Calculated properties

With r2SCAN+rVV10, we obtain for CoSi(110) on a MoO3(100) substrate (remark: this method failed a lab check: work of separation) a work per unit area to separate the interface into two free surfaces of 1.27 J m-2. With r2SCAN+rVV10, we obtain for CsRbSiTe3 (space group P-1) a rigidity modulus of 5 GPa and an elastic modulus of 14 GPa. Calculations on La2Si2O7 (space group Pnma) with HSE yield a theoretical min. direct gap of 6.79 eV and a theoretical E_gap with SO coupling of 6.79 eV. Calculations on β-NaAlO2 with r²SCAN yield a first-order pressure coefficient of the electronic gap of 72.4 meV/GPa, a theoretical dE_g/d ln V of -6.28 eV, a theoretical derivative of the smallest direct gap with respect to ln V of -6.45 eV and a modulus of hydrostatic compression of 86.7 GPa. With r²SCAN, we obtain for Rh2PdZn4 (space group I4/mmm) a lightness in the CIE L*a*b* color space of 80, an a* of -1, a CIELAB b* of 4 and a chroma C* of 4. Calculations on SrAg2Au4 (space group I4/mmm) with r²SCAN yield a ρλ along the worst axis of 15.9 ×10⁻¹⁶ Ω m². Calculations on SbTeI (space group C2/m) with r2SCAN+rVV10 yield an electron band mass of 0.29 m_e. Calculations on CsTlZnI4 (space group P21/m) with r2SCAN+rVV10 yield a Vzz at the Zn nucleus of 0.50 ×10²¹ V/m², an asymmetry parameter η of the Zn EFG tensor of 0.59, a magnitude of e²qQ/h at the Zn site of 1.48 MHz and a highest zero-field quadrupole resonance frequency of the Zn nuclei of 0.418 MHz. Calculations on ScMnFeB2 (space group I-4m2) with r²SCAN yield a highest spin moment in any atom-centred sphere of 2.14 Bohr magnetons. Calculations on Pt4AgTiCu4 (space group Pmmm) with EAM (force field) (remark: doubtful: it relaxed to a cell whose proportions differ from the given one's by over 8%) yield a VRH shear modulus G of 49.25 GPa, a Young's modulus (Voigt–Reuss–Hill average) of 134.3 GPa, a highest Γ-point phonon frequency of the simulation cell of 263.2 cm⁻¹, a mixing enthalpy with respect to Pmmm Pt4AgCu5 and Pmmm Pt4AgTi5 of 5.924 meV per atom, a Poisson's ratio (Voigt–Reuss–Hill average) of 0.363 and a vL (polycrystal) of 4.004 km/s. With r²SCAN, we obtain for Nb4InGaC2 (space group P-6m2) a rigidity modulus of 108 GPa, an elastic modulus of 268 GPa, a Poisson's ratio σ of 0.25, a calculated density of 7.95 g/cm³, a modulus of hydrostatic compression of 178 GPa and a Ranganathan–Ostoja-Starzewski anisotropy index of 0.18. With r²SCAN, we obtain for ZnO (space group P3m1) a centre of the most intense infrared absorption band of 393 cm⁻¹, an absolute infrared intensity of the most intense band of 663 km/mol, a total infrared absorption intensity of 1013 km/mol and a highest longitudinal-optic (LO) polar mode frequency of 562 cm⁻¹. As measured, ZnO (P63mc) has a zone-centre LO phonon of 575 cm⁻¹ (A1, approximate, 0.2-0.8 at.% Mn-implanted, annealed at 700 °C, Raman scattering).